Simulation summary

At the r2SCAN meta-GGA level, CePt₂B in P6₂22 shows a hull distance of 0.0 meV atom⁻¹, an atomisation energy per atom of 6.37 eV per atom, a density of states at the Fermi level of 0.36 per eV per atom, a γ_bare of 3.36 mJ/(mol K²) and a D_calc of 12.99 g/cm^3.
According to r2SCAN meta-GGA, Pd₈Ge in I4/mmm has a hull distance of 42 meV atom⁻¹, an atomisation energy per atom of 4.24 eV per atom, a density of states at the Fermi level of 1.16 per eV per atom, a γ_bare of 24.66 mJ/(mol K²) and a D_calc of 11.51 g/cm^3.
In experiments on Bi4S3 (R-3m), the density is 7.97 g/cm³ (ikunolite). According to r2SCAN+rVV10, ikunolite (Bi₄S₃) has a hull distance of 42 meV atom⁻¹, an atomisation energy per atom of 3.06 eV per atom, a density of states at the Fermi level of 0.12 per eV per atom, a γ_bare of 2.03 mJ/(mol K²), a D_calc of 7.76 g/cm^3 and a SOC-corrected formation energy of -0.224 eV per atom.
According to r2SCAN meta-GGA, InGa₃Al in C2/m has a hull distance of 96 meV atom⁻¹, an atomisation energy per atom of 2.81 eV per atom, a density of states at the Fermi level of 0.35 per eV per atom, a γ_bare of 4.10 mJ/(mol K²) and a D_calc of 5.77 g/cm^3.